DFT results

Al2B4N3P3 (P3m1, no. 156); rev-vdW-DF2; unit-cell volume: 145.2 Å³; number of atoms in the cell: 12
ZnGaAlGeN4 (P2_1, no. 4); r2SCAN meta-GGA; cell volume V: 178.6 Å³; number of formula units Z: 2
InGa3N4 (P-4m2, no. 115); r2SCAN meta-GGA; cell volume V: 99.19 Å³; number of formula units Z: 1
Ru2IrNiSi8 (P2/m); DFT (PBEsol); unit cell volume (Z = 1): 173.8 Å³
neptunium monosulfide (Pm-3m, no. 221); r2SCAN meta-GGA; unit cell volume (Z = 1): 41.59 Å³
indium nitride (P6_3mc, no. 186); r2SCAN meta-GGA; unit cell volume: 187.3 Å³; number of formula units Z: 6
ZrPt2 (Immm, no. 71); SevenNet-0 (machine-learned potential); cell volume V (Z = 2): 106.0 Å³
HfZrNbN3 (I4mm, no. 107); DFT (PBEsol); volume of the unit cell: 135.1 Å³; number of atoms in the cell: 12
Ni3Au3Sn2 (R-3m, no. 166); DFT (PBEsol); unit cell volume (hexagonal axes): 380.0 Å³; number of formula units Z: 3
Pb2CdSnS4 (R3m); HSE06 hybrid DFT; cell volume V (hexagonal axes, Z = 3): 585.5 Å³
villiaumite (sodium fluoride); r2SCAN meta-GGA; unit cell volume: 96.96 Å³; number of formula units Z: 4; volume per atom: 12.12 Å³
Be2SiC2 (Ibca, no. 73); r2SCAN+rVV10; unit cell volume (Z = 16): 666.4 Å³
MgCu4P2 (P4_2/mnm, no. 136); r2SCAN meta-GGA; volume of the conventional unit cell (Z = 2): 189.5 Å³
Ag2CdTiS2Te2 (Fmm2, no. 42); PET-OMat-S (machine-learned potential); volume of the conventional unit cell (32 atoms): 897.4 Å³; volume per atom: 28.04 Å³
Mg2CdPbSeTe3 (Pm, no. 6); AM05; unit cell volume (8 atoms): 269.3 Å³
YB3 (P4/mbm); DFT (PBE); conventional cell volume (Z = 4): 186.1 Å³
1T-hafnium diselenide (P-3m1, no. 164); CHGNet 0.3.0+D3(BJ) (machine-learned potential); cell volume V (Z = 1): 71.64 Å³
Sc4YAl2N7 (R3m, no. 160); DFT (PBE); unit cell volume (hexagonal axes): 466.3 Å³; number of formula units Z: 3; volume per atom: 11.10 Å³
Tl2PdSe2 (Cmmm, no. 65); r2SCAN+rVV10; unit cell volume (10 atoms): 256.4 Å³
Hf2ZrTaN4 (P3m1, no. 156); mBEEF; volume of the conventional unit cell: 89.52 Å³; number of formula units Z: 1; volume per atom: 11.19 Å³
NaReN2 (P2_1/m, no. 11); r2SCAN meta-GGA; unit cell volume: 85.92 Å³; number of atoms in the cell: 8
Na2TlPO4 (I-42m); HSE06 hybrid DFT; unit cell volume: 236.1 Å³; number of atoms in the cell: 16
Rb4CdP2 (R-3m, no. 166); r2SCAN meta-GGA; volume of the unit cell (hexagonal axes, 21 atoms): 853.1 Å³; volume per atom: 40.62 Å³
C18H10Cl2Sb2 (P2_1/c, no. 14); rVV10; cell volume V (Z = 2): 843.9 Å³; volume per atom: 13.19 Å³
MgCd3Te4 (Pmm2, no. 25); DFT (PBEsol); volume of the conventional unit cell: 272.8 Å³; number of formula units Z: 1; volume per atom: 34.10 Å³
CuTiO3 (P-1); MACE-MPA-0 (machine-learned potential); unit-cell volume: 111.7 Å³; number of atoms in the cell: 10
YAlB2O6 (R-3, no. 148); r2SCAN meta-GGA; unit-cell volume (hexagonal axes): 291.9 Å³; number of formula units Z: 3; volume per atom: 9.732 Å³
LiNiAs2O7 (P21); PBE+U; volume of the conventional unit cell: 286.7 Å³; number of formula units Z: 2
EuCu2Al3 (P6/mmm, no. 191); r2SCAN meta-GGA; unit cell volume (Z = 1): 103.4 Å³; volume per atom: 17.23 Å³
dreyerite (bismuth vanadate); PET-OMat-S (machine-learned potential); conventional cell volume: 356.6 Å³; number of atoms in the cell: 24
KGaF4 (I-4m2); DFT-LDA; unit cell volume (12 atoms): 174.2 Å³
Sr5GeP2 (I-4, no. 82); r2SCAN meta-GGA; conventional cell volume (128 atoms): 4223 Å³